Crystal, Space group, Method, HSE06 rms displacement of V along one axis at 298 K [angstrom], HSE06 V-projected mean phonon frequency [cm⁻¹]
aluminium orthovanadate, Cmcm, harmonic phonons in HSE06 (as a correction to r2SCAN's), 0.057, 437